Computed values

formula, space group, system, theory, result
Cu6FeSnS8, F-43m, -, r2SCAN, formation energy -0.41 eV per atom
TlCeMgBr6, P-31c, -, r²SCAN+U, electron density of states mass 30 m_e; effective density of conduction states at 300 K 4e+21 per cm³; distance to the next conduction band of its spin 0.00 eV; distance to the conduction bottom of the other spin 0.85 eV; hole density of states mass 23 m_e; effective density of valence states at 300 K 2.8e+21 per cm³
K3Li2RhF9, P-3m1, -, HSE06, sizes of the largest moments within atomic spheres (Rh) 0.62 μB
BaCoC2O6, R-3m, ferromagnetic order, v2-sregTM, net magnetic moment 0.30 μB per atom